First-principles data

Mg2Zr2Zn (I4/mmm) by r2SCAN (remark: metallic, and in good metals electrons carry most of the heat) => Wiedemann–Franz electronic thermal conductivity at 300 K 16 W m-1 K-1, ratio of bulk to shear moduli (K/G) 1.81, compressional wave velocity 4.91 km s⁻¹, shear wave velocity 2.77 km s⁻¹, mean acoustic wave velocity 3.08 km s⁻¹, Debye temperature (ΘD) 335 K, minimum phonon thermal conductivity 0.77 W m-1 K-1
hexagonal SrPt3Al2 (P6/mmm) by r2SCAN (remark: metallic, and in good metals electrons carry most of the heat) => κe at 300 K (Wiedemann–Franz, PBEsol+SOC) 56 W m-1 K-1, ratio of bulk to shear moduli (K/G) 1.86, compressional wave velocity 4.66 km s⁻¹, shear wave velocity 2.61 km s⁻¹, mean acoustic wave velocity 2.90 km s⁻¹, Debye temperature (ΘD) 328 K, minimum phonon thermal conductivity 0.79 W m-1 K-1